DFT results

MgGa2N2F2 (F-43m, No. 216)
functional: SevenNet-0 (machine-learned potential)
unit cell volume: 711.8 Å³
number of formula units Z: 8

LaNi2P2 (I4/mmm, No. 139)
functional: DFT-LDA
unit cell volume: 146.1 Å³
number of atoms in the cell: 10

C3PN3 (R3c, No. 161)
functional: r²SCAN+D4
unit cell volume (hexagonal axes, 42 atoms): 785.0 Å³
volume per atom: 18.69 Å³

GdFe2B2 (I4/mmm, No. 139)
functional: PET-OMat-S (machine-learned potential)
unit cell volume (10 atoms): 125.3 Å³

Ag5Cu2Au (Pmm2, No. 25)
functional: EAM (force field)
unit cell volume (Z = 1): 127.5 Å³

zincblende GaN (F-43m, No. 216)
functional: revPBE
unit cell volume: 98.71 Å³
number of formula units Z: 4
volume per atom: 12.34 Å³

SnGeO4 (Cmmm)
functional: r²SCAN
unit cell volume: 128.7 Å³
number of formula units Z: 2

baddeleyite-type HfO2
functional: GGA-PBEsol
unit cell volume: 135.4 Å³
number of formula units Z: 4

BaCo2Si2 (I4/mmm, No. 139)
functional: r²SCAN
unit cell volume (Z = 2): 186.8 Å³
volume per atom: 18.68 Å³

TaWS4 (P-6m2, No. 187)
functional: rev-vdW-DF2
unit cell volume (Z = 1): 112.5 Å³

SrMgPF (P4/nmm)
functional: HSE
unit cell volume (8 atoms): 159.0 Å³

LiTaO3 (P4mm, No. 99)
functional: r²SCAN
unit cell volume: 61.70 Å³
number of atoms in the cell: 5
volume per atom: 12.34 Å³